Calculated properties

DFT (r2SCAN) predicts that monoclinic Mo4PtGaN2 in P2/m, #10 has a cell volume V of 203.8 Å³, a number of formula units Z of 2 and a volume per atom of 12.74 Å³.
MS-PBEl gives CoPdSi in P4/nmm a cell volume V (6 atoms) of 74.63 Å³.
DFT (PBEsol) gives cubic Sr2TiReO6 in Fm-3m, #225 a cell volume V of 477.3 Å³ and a number of formula units Z of 4.
DFT (r2SCAN) predicts that cubic ordered Mg0.5Cd0.5Ag in Fm-3m, #225 has a cell volume V of 292.8 Å³ and a number of atoms in the cell of 16.
LDA+U gives monoclinic TiO2 in C2/m, #12 a cell volume V of 209.8 Å³ and a number of atoms in the cell of 18.
DFT (r2SCAN) predicts that tetragonal Li3In in I4/mmm, #139 (remark: doubtful) has a cell volume V of 146.5 Å³, a number of atoms in the cell of 8 and a volume per atom of 18.31 Å³.
GFN1-xTB (tight binding) predicts that tetragonal ordered In0.5Ga0.25Al0.25N in I-42m, #121 has a cell volume V of 235.0 Å³ and a number of atoms in the cell of 16.
DFT (r2SCAN) predicts that Sr2Bi3FeO12 in P-1 has a cell volume V of 495.0 Å³ and a number of formula units Z of 2.
PET-OMat-S (machine-learned potential) predicts that trigonal MnVP2 in P-3m1, #164 has a cell volume V (4 atoms) of 51.09 Å³ and a volume per atom of 12.77 Å³.
PBE+U gives monoclinic LiAg2CrF6 in P2_1/c, #14 a cell volume V (20 atoms) of 251.4 Å³.
MACE-MPA-0 (machine-learned potential) predicts that orthorhombic Mg2SnO4 in Cmc2_1, #36 has a cell volume V (Z = 4) of 310.0 Å³.
hybrid DFT (HSE06) gives rock-salt SrO a cell volume V of 136.9 Å³ and a number of formula units Z of 4.
DFT (r2SCAN) predicts that tetragonal K3CuF7 in P4/mbm, #127 has a cell volume V of 330.2 Å³ and a number of formula units Z of 2.
DFT (r2SCAN) gives tetragonal AgIn4AlSe8 in P-42m, #111 a cell volume V (Z = 1) of 398.7 Å³.
hybrid DFT (HSE06) gives monoclinic LaLuSeS in Cm, #8 a cell volume V (8 atoms) of 189.2 Å³.
DFT (r2SCAN) predicts that triclinic Pd8Cd3Ga in P1, #1 has a cell volume V of 190.6 Å³, a number of formula units Z of 1 and a volume per atom of 15.88 Å³.